First-principles data

At the r2SCAN+rVV10 level, Sb3Te2S (P-3m1, trigonal) shows a volume of the unit cell of 363.4 Å³ and a number of atoms in the cell of 12.
According to r²SCAN, ZrWOs (Imma) has a conventional cell volume of 211.3 Å³ and a number of formula units Z of 4.
At the PBEsol level, Hf2B (R-3m, rhombohedral) shows a conventional cell volume (hexagonal axes) of 284.7 Å³ and a number of atoms in the cell of 18.
According to PBEsol, TaVC2 (R-3m, rhombohedral) has a unit-cell volume (hexagonal axes, Z = 6) of 237.8 Å³.